At the r2SCAN meta-GGA level, W0.7Pd0.18Co0.12 glass (remark: a learned potential made the glass; some cells are partly ordered) shows a vibrational entropy at 300 K of 4.50 k_B per atom and a zero-point energy of 26.7 meV/atom.

At the r²SCAN+rVV10 level, amorphous Ge0.18As0.27Se0.55 (remark: a learned potential made the glass) shows a vibrational entropy at 300 K of 4.82 k_B per atom and a zero-point energy of 27.9 meV/atom.

According to r²SCAN+rVV10, amorphous Si–H (51 at.% Si and 49 at.% H, ρ = 1.760 g/cm³) (remark: a learned potential made the glass) has a vibrational entropy at 300 K of 1.71 k_B per atom and a zero-point energy of 134 meV/atom.

According to r²SCAN+rVV10, amorphous Zn0.49Mg0.26Al0.18Ga0.07O1.125 (remark: a learned potential made the glass) has a vibrational entropy at 300 K of 2.33 k_B per atom and a zero-point energy of 69.4 meV/atom.

According to r²SCAN+rVV10, amorphous LaAlOxNy (La:Al = 61:39, O:N = 51:49) (remark: a learned potential made the glass) has a vibrational entropy at 300 K of 2.66 k_B per atom and a zero-point energy of 64.2 meV/atom.

At the r²SCAN+rVV10 level, amorphous Ta0.82Zr0.18O2.41 (remark: a learned potential made the glass) shows a vibrational entropy at 300 K of 2.42 k_B per atom and a zero-point energy of 71.3 meV/atom.

According to r²SCAN+rVV10, amorphous Ge0.07Sb0.27Te0.66 (remark: a learned potential made the glass) has a vibrational entropy at 300 K of 6.04 k_B per atom and a zero-point energy of 17.2 meV/atom.

According to r²SCAN+rVV10, amorphous AlSiZrBOxNy (Al:Si:Zr:B = 43:38:10:9, O:N = 84:16) (remark: a learned potential made the glass) has a vibrational entropy at 300 K of 1.62 k_B per atom and a zero-point energy of 98.3 meV/atom.

At the r²SCAN+rVV10 level, amorphous Hf0.7Ba0.18Ti0.12O1.82 (remark: a learned potential made the glass) shows a vibrational entropy at 300 K of 2.63 k_B per atom and a zero-point energy of 64.6 meV/atom.

According to r²SCAN+rVV10, amorphous SiBOxNy (Si:B = 80:20, O:N = 71:29) (remark: a learned potential made the glass) has a vibrational entropy at 300 K of 1.49 k_B per atom and a zero-point energy of 112 meV/atom.

At the r²SCAN+rVV10 level, amorphous Zr0.52Ba0.33Hf0.15O1.67 (remark: a learned potential made the glass) shows a vibrational entropy at 300 K of 2.78 k_B per atom and a zero-point energy of 59.8 meV/atom.

At the r²SCAN+rVV10 level, amorphous Hf0.51Zr0.29Y0.12Ti0.08O1.94 (remark: a learned potential made the glass) shows a vibrational entropy at 300 K of 2.37 k_B per atom and a zero-point energy of 67.5 meV/atom.